Computed values

Formula, Symmetry, Method, Enthalpy of formation [eV/atom], observed
Li4TeO5, I4/m, r²SCAN, -1.89, -
TiTaNbIr, F-43m, HSE, -0.57, -
WMnRu2, Fm-3m, r²SCAN, -0.13, -
C₁₁H₆ClN₄O₃Re, P-1, r²SCAN+rVV10, -0.24, -
Ag₂BaS₂Se₂Sn, C2, r²SCAN+rVV10, -0.89, -
BiLaO₆Sc₂, R3, r²SCAN, -3.18, -
K2Hg2SO3Cl4, P21/m, PBEsol+D3(BJ), -1.60, -
CoGa₂Sc₅, Pbam, r²SCAN, -0.45, -
ZrTa2NbB4, Pmm2, r²SCAN, -0.83, -
Mg(ClO4)2·2H2O, C2/m, r²SCAN+rVV10, -0.79, formation enthalpy -291.3 kcal/mol for Mg(ClO4)2(H2O)2 (298 K)
Ca₂GaRh₃, R-3m, r²SCAN, -0.64, -
As₂Ca₂Hg, Cmc2₁, r²SCAN+rVV10, -1.03, -